CaCu16In8B7Se31Br in P1 by r²SCANh -> unit-cell volume 1356 Å³, number of formula units Z 1
BaSrAgBi in F-43m by PBEsol -> unit cell volume 532.4 Å³, number of formula units Z 4
InGa3PSb3 in Pmm2 by PBEsol -> unit-cell volume 221.2 Å³, number of formula units Z 1
Li4BaSb2 in R-3m by PBEsol -> volume of the conventional unit cell (hexagonal axes, Z = 3) 503.2 Å³, volume per atom 23.96 Å³
MgAl2O4 spinel in Fd-3m by PBE -> cell volume 548.6 Å³, number of atoms in the cell 56
IrRh3Co4Al8 in P4/mmm by PBEsol -> volume of the conventional unit cell 197.0 Å³, number of atoms in the cell 16
Sn2SSe in R-3m by PBEsol -> unit cell volume (hexagonal axes, 12 atoms) 299.8 Å³
Na4Cu2PSb in Amm2 by optB88-vdW -> volume of the unit cell 351.6 Å³, number of formula units Z 2
PtCu2 in P-3m1 by r2SCAN -> unit-cell volume (3 atoms) 39.03 Å³, volume per atom 13.01 Å³
KTl3(SeO3)2 in P-3m1 by r2SCAN -> volume of the unit cell 242.8 Å³, number of atoms in the cell 12
Sc3TaO7 in C222_1 by MACE-MPA-0 (machine-learned potential) -> volume of the conventional unit cell (44 atoms) 527.0 Å³
ordered BeMgS0.5Te1.5 in P-4m2 by MACE-MPA-0+D3(BJ) (machine-learned potential) -> volume of the unit cell 196.2 Å³, number of atoms in the cell 8, volume per atom 24.52 Å³